Computed values

CuFe$_2$O$_2$F$_4$ (#14)
functional: r2SCAN meta-GGA
magnetic moment: 0.00 μB/formula unit

strontium rhodium phosphide (SrRhP) (#194)
functional: r2SCAN meta-GGA
net moment per formula unit: 0.00 μB

Cr-Pt compound CrPt$_4$ (#87)
functional: LAK
remark: not the ground state
net moment: 0.08 μB/formula unit

La6MnGe2S14 (P3)
functional: r2SCAN meta-GGA
magnetic moment: 0.00 μB/formula unit

LiBa2CuN2 (P42/mnm)
functional: r2SCAN+rVV10
total magnetic moment per formula unit: 0.00 μ_B

ZrZn3Al2 (P4/mmm)
functional: r2SCAN meta-GGA
total magnetic moment per formula unit: 0.00 μ_B

sodium gadolinium scandium sulfide (NaGd$_2$ScS$_5$) (#63)
functional: DFT (PBE)
total magnetic moment per formula unit: 0.00 μB

TiVS$_2$Te$_2$ (#187)
functional: optB88-vdW
remark: another spin order may be lower
total magnetic moment: 1.00 μB per formula unit

tetragonal Mn$_2$As
functional: r2SCAN meta-GGA
remark: other calculations of this phase find no net moment
magnetic moment: 5.92 μB per formula unit

Na$_7$Fe$_2$O$_2$F$_9$ (#12)
functional: r2SCAN+U
magnetic moment: 0.00 μB/formula unit

hafnium zirconium chloride (Hf$_3$ZrCl$_4$) (#6)
functional: r2SCAN+D4
magnetic moment: 0.00 μB/formula unit

Sr4CdSi7 (P3m1)
functional: r2SCAN meta-GGA
magnetic moment: 0.00 μB per formula unit

barium strontium iridium oxide (Ba$_2$SrIrO$_6$) (#12)
functional: DFT-LDA
remark: other calculations of this phase find no net moment
net moment: 1.87 μB/formula unit

Mg-Mn-Au compound MgMn$_2$Au$_3$ (#123)
functional: DFT-LDA
remark: not the ground state
total magnetic moment per formula unit: 8.07 μB

Be(OH)$_2$ (#5)
functional: r2SCAN+rVV10
magnetic moment: 0.00 μB/formula unit

Fe2SnGe (P-3m1)
functional: r2SCAN meta-GGA
remark: the magnetic order is undecided
magnetic moment: 3.33 μB/formula unit

bismuth mercury bromide (Bi$_2$HgBr$_4$) (#12)
functional: r2SCAN+D4
total spin moment: 0.00 μB per formula unit

Ni-Ag compound Ni$_2$Ag$_3$ (#166)
functional: rev-vdW-DF2
total spin moment: 0.36 μB/formula unit

RuGaO3 (R-3)
functional: v2-sregTM
remark: another spin order may be lower
total spin moment per formula unit: 1.0 μB

Fe$_{12}$SiO$_4$(PO$_4$)$_7$ (#1)
functional: r2SCAN+U
remark: the magnetic order is undecided
magnetic moment: 1.00 μB per formula unit

MgSeO$_4$·2H$_2$O (#220)
functional: r2SCAN meta-GGA
magnetic moment: 0.00 μB/formula unit

Ca(OH)Cl (#186)
functional: r2SCAN+rVV10
magnetic moment: 0.00 μB/formula unit

rubidium cerium sulfide (RbCeS$_2$) (#166)
functional: PBEsol+SOC
total magnetic moment: 0.95 μB/formula unit

indium copper chromium sulfide (In$_2$CuCrS$_4$) (#38)
functional: DFT-LDA
remark: another spin order may be lower
total spin moment: 4.56 μB/formula unit

V-Mn-Pd compound VMnPd$_6$ (#123)
functional: r2SCAN meta-GGA
remark: other calculations of this phase find no net moment
total magnetic moment: 5.52 μB per formula unit

CaRuO4 (I41/amd)
functional: DFT (PBEsol)
magnetic moment per formula unit: 0.00 μB

SrAgAs (P63/mmc)
functional: r2SCAN+rVV10
total magnetic moment: 0.00 μB/formula unit

K-Au-Bi compound KAu$_2$Bi (#63)
functional: r2SCAN+rVV10
total spin moment per formula unit: 0.00 μB

Zr$_2$GeO$_2$S (#129)
functional: r2SCAN meta-GGA
magnetic moment: 0.00 μB/formula unit

FrCuFeF6 (P1)
functional: r2SCAN+U
total moment μ$_{tot}$: 0.00 μB per formula unit

AlSiTe (R-3m)
functional: optB86b-vdW
net magnetic moment: 0.00 μB/formula unit

Cr-Mn compound CrMn (#221)
functional: r2SCAN meta-GGA
total spin moment per formula unit: 0.7 μB